First-principles data

Sc7In3N2 (Cmmm, orthorhombic) / r²SCAN / mean free path above which phonons carry half of the heat at 300 K (Boltzmann transport, r²SCAN) 51.0 nm / 4-phonon to total scattering rate ratio for heat-carrying modes (phonon BTE, r2SCAN, 300 K) 4.7 %